Simulation summary

r2SCAN run on InTaO4 (C2/m) finished: effective mass of holes in the b direction = 1.7 m₀, hole effective mass at 3° from the c axis = 5.2 m₀, effective mass of holes at 3° to the bc-plane normal = 20 m₀
r2SCAN+rVV10 run on calcium bismuth telluride (Ca4Bi2Te) (I-42d) finished: elastic stiffness C11 = 82.2 GPa, elastic stiffness C12 = 19.2 GPa, elastic stiffness C13 = 18.8 GPa, elastic stiffness C33 = 76.7 GPa, elastic stiffness C44 = 20.0 GPa, elastic stiffness C66 = 22.4 GPa
r2SCAN run on lanthanum nickel germanide (La2Ni3Ge5) (Ibam) finished: EFG V_zz (La) = 2.45 ×10²¹ V/m², lanthanum electric field gradient (EFG) asymmetry parameter = 0.71, La quadrupolar coupling constant C_Q (absolute value) = 12.2 MHz, max. NQR freq. (La) = 2.47 MHz
r2SCAN run on CaAlPO (Pmc21) finished: rate of change of the band gap with pressure = 28.7 meV/GPa, calculated bandgap volume deformation potential α_V = -2.17 eV, calculated derivative of the smallest direct gap with respect to ln V = -0.38 eV, B = 75.9 GPa
r2SCAN run on barium calcium ruthenium oxide (Ba3CaRuO6) (R-3c) finished: net magnetic moment μ = 0.00 μB/atom
r2SCAN+rVV10 run on lithium silver indium selenide (LiAgIn2Se4) (I-4) finished: electron density-of-states effective mass = 0.16 m₀, CB effective density of states at room temperature = 1.6e+18 per cm³, energy offset of the second conduction band from the first = 1.77 eV, hole effective mass = 0.99 m₀, hole DOS mass m_dh = 2.1 m₀, N_V (300 K) = 7.6e+19 per cm³
r2SCAN run on AcGa3(BO3)4 (R32) finished: occupation n_5f per Ac atom = 0.4, normalized first moment of the occupied Ac 5f projected density of states about the VBM = -2.81 eV, occupation n_2p per B atom = 1.0, normalized first moment of the occupied B 2p projected density of states about the VBM = -4.55 eV, occupation n_2p per O atom = 4.9, normalized first moment of the occupied O 2p projected density of states about the VBM = -2.94 eV
PBEsol on HSE06 bands run on zincblende beryllium selenide, electrons in the conduction band finished: energy of the highest-frequency phonon mode = 74 meV
BEEF-vdW run on Sc3HfCo4 (Pmmm) (remark: doubtful: it includes the strain energy of another functional's geometry) finished: E_f = -0.39 eV/atom
r2SCAN-L run on TaMnIrNi intermetallic (Pmmm) finished: net magnetic moment μ = 0.67 μB/atom
r2SCAN run on Ca2RhC2 (P-3m1) finished: Bader volume averaged over Ca sites = 14.7 Å^3, Bader volume averaged over Rh sites = 29.3 Å^3, Bader volume averaged over C sites = 16.3 Å^3
HSE06 + spin-orbit coupling run on LaY15O24 (C2), electrons finished: thermoelectric power at 900 K and a carrier density of 1e+18 cm⁻³ = -559 uV/K, thermoelectric power at 900 K and a carrier density of 1e+19 cm⁻³ = -362 uV/K, thermoelectric power at 900 K and a carrier density of 1e+20 cm⁻³ = -176 uV/K, thermoelectric power at 900 K and a carrier density of 1e+21 cm⁻³ = -33 uV/K
r2SCAN run on HfRhZn11 (C2/m) finished: plasma energy = 4.31 eV, rms band velocity at the Fermi level = 5.65 ×10⁵ m/s, product of resistivity and mean free path = 16.2 ×10⁻¹⁶ Ω m², lowest plasma frequency ω_p = 4.01 eV, ω_p,max = 4.71 eV, product of bulk resistivity and mean free path (ρ_0λ) along the optimal axis = 14.7 ×10⁻¹⁶ Ω m²
r2SCAN run on AmCo2 (I41/amd) finished: bulk modulus K = 104 GPa
r2SCAN run on barium gallium silicide (BaGaSi) (P63/mmc) finished: plasma energy = 3.41 eV, rms band velocity at the Fermi level = 5.42 ×10⁵ m/s, product of resistivity and mean free path = 23.4 ×10⁻¹⁶ Ω m², lowest plasma frequency ω_p = 2.06 eV, ω_p,max = 3.92 eV, product of bulk resistivity and mean free path (ρ_0λ) along the optimal axis = 17.9 ×10⁻¹⁶ Ω m²
r2SCAN+U shifted to the HSE06 gap run on Fe8SiO12 (P21/m) finished: calculated absorption threshold measured from the band-gap energy = 0.00 eV, direct absorption onset at α = 10 μm⁻¹ = 1.46 eV, ideal solar cell efficiency η (thickness L = 0.5 μm, direct absorption) = 31.9 %
HSE06 run on 2H-copper scandium oxide (P63/mmc), O self-interstitial finished: (+/0) CTL above the VBM = 0.84 eV, (+/0) CTL below the CBM = 2.82 eV, (0/−) CTL above the VBM = 1.69 eV, (0/−) CTL below the CBM = 1.98 eV, (−/2−) CTL above the VBM = 2.27 eV, (−/2−) CTL below the CBM = 1.40 eV
HSE06 run on yttrium scandium indium sulfide (Y2ScInS6) (R3), S vacancy defect, 9b (0.04, 0.68, 0.27) (remark: further charges may be stable) finished: (2+/0) CTL above the VBM = 1.67 eV, (2+/0) CTL below the CBM = 0.97 eV
HSE06 run on Cu2PbSnSeTe3 (Ama2) finished: calculated band gap = 0.96 eV
MS2 run on Sb4SiS8 (F-43m) finished: volume per atom = 25.6 Å3/atom
r2SCAN+rVV10 run on I4/mmm In(101) on P63/mmc PtSn(10-11), fit 3 finished: W_sep = 2.24 J m-2, minimum distance across the interface d_min = 2.63 Å, ΔΦ (In relative to PtSn) = -1.00 eV
MACE-MPA-0 (machine-learned potential) run on Al4NP2As (Cm), same cell size and shape as Ga4NP2As finished: wavenumber of the lowest-lying optical phonon at the Brillouin zone centre (negative if imaginary) = 93.48 cm^-1
r2SCAN+rVV10 run on LiBiSnTe3 (P3m1) finished: m_n* parallel to the (001) plane = 0.18 m₀, m_e*[001] = 0.70 m₀
r2SCAN+SOC run on AuCu2InSn4 intermetallic (P-3m1) (remark: doubtful: it includes the strain energy of another functional's geometry) finished: E_f = 0.00 eV/atom
PBEsol run on ordered Sr1.5Ca0.5Mg (P4/mmm) (remark: without LO-TO splitting) finished: top zone-centre optical mode = 169 cm^-1
r2SCAN run on Cu4GaAl (C2/m) finished: Al quadrupolar coupling constant C_Q (absolute value) = 2.48 MHz, max. NQR freq. (Al) = 0.671 MHz
r2SCAN+rVV10 shifted to the HSE06 gap run on KBaHgAs (F-43m) finished: α_dir(589 nm) = 45 per μm, ideal solar cell efficiency η (thickness L = 0.5 μm, direct absorption) = 20.2 %
r2SCAN run on barium copper oxide (Ba2CuO3) (Immm), O 1s core level, reference: IrO2, in space group 136 finished: electron binding energy with the valence band edge E_v taken as zero = 528.17 eV, core-level shift (CLS) = -1.83 eV, initial-state BE shift = -2.52 eV, final-state contribution to the core-level shift = 0.69 eV
r2SCAN run on SrCaMg2Au4 (R-3m) finished: reflectivity at 450 nm = 62 %, reflectivity at 550 nm = 63 %, reflectivity at 633 nm = 64 %, reflectivity at 650 nm = 67 %
r2SCAN + spin-orbit coupling run on Ba2Bi2O7 (Imma), electrons (remark: The undoped crystal's own electrons and holes change the coefficient by 10 μV/K or more up to 10¹⁸ per cm³ at 600 K and up to 10¹⁹ at 900 K, and the second set's often at heavier doping and lower temperature too. Those values hang on the gap, and on giving electrons and holes the same relaxation time. r2SCAN usually makes a gap too narrow. HSE06 gives these bands a gap of 1.47 eV) finished: maximum S²σ/τ at room temperature = 2.4 ×10¹⁰ W/(m K² s), maximum S²σ/τ at 600 K = 6.5 ×10¹⁰ W/(m K² s), maximum S²σ/τ at 900 K = 12 ×10¹⁰ W/(m K² s)
r2SCAN run on Sr4Cu3In intermetallic (Pmm2) finished: elastic stiffness C44 = 17.8 GPa, elastic stiffness C55 = 18.8 GPa, elastic stiffness C66 = 17.6 GPa
r2SCAN+U shifted to the HSE06 gap run on cesium hexafluoromanganate(IV) (Cs2MnF6) (Fm-3m) finished: long-wavelength refractive index = 1.53, ion-clamped dielectric constant = 2.34, RI at 589 nm = 1.54, Abbe coefficient = 49, direct absorption onset at α = 1 μm⁻¹ = 6.29 eV, calculated absorption threshold measured from the band-gap energy = 0.72 eV